crystal; space group; method; remark; formation energy [eV/atom]
monoclinic tantalum titanium tin selenide (TaTiSn2Se8); C2/m, #12; HSE06; doubtful: it includes the strain energy of another functional's geometry; -0.69